We ran DFT (r2SCAN) on tetragonal BaSm$_{2}$Mn$_{2}$Sb$_{4}$ (I$\bar{4}$2d, tetragonal) and found that its spin polarisation of a current along its best direction is 0.00 %, its largest altermagnetic splitting is 0.00 eV, its mean altermagnetic splitting is 0.000 eV and its lead of the best altermagnetic order over the best other is -4.7 meV per magnetic atom.